DFT results

When triclinic Rb<sub>34</sub>Sr<sub>7</sub>S<sub>24</sub> [P1] is calculated with r2SCAN, the volume of the conventional unit cell (65 atoms) is 2421 Å³.

We ran PET-OMat-S+D3(BJ) (machine-learned potential) on thortveitite-type cadmium pyroarsenate and found that its volume of the conventional unit cell (22 atoms) is 311.0 Å³ and its volume per atom is 14.13 Å³.

We ran PET-OMat-S (machine-learned potential) on tetragonal Ta<sub>4</sub>CoP [I422] and found that its volume of the conventional unit cell (12 atoms) is 186.8 Å³.

When cubic LaOs<sub>4</sub>Sb<sub>12</sub> [Im-3] is calculated with vdW-DF3-opt2, the volume of the conventional unit cell is 825.2 Å³ and the number of formula units Z is 2.

When InAg3O2 [R-3m] is calculated with PBEsol, the volume of the conventional unit cell (hexagonal axes) is 328.7 Å³ and the number of formula units Z is 3.

When rock-salt CsCl [Fm-3m] is calculated with PBE, the volume of the conventional unit cell is 359.8 Å³ and the number of formula units Z is 4.

We ran PBEsol on trigonal InGaNAs [P3m1] and found that its volume of the conventional unit cell is 74.50 Å³ and its number of atoms in the cell is 4.

When monoclinic Ra<sub>2</sub>BaTeO<sub>6</sub> [Pc] is calculated with r2SCAN, the volume of the conventional unit cell (20 atoms) is 358.8 Å³.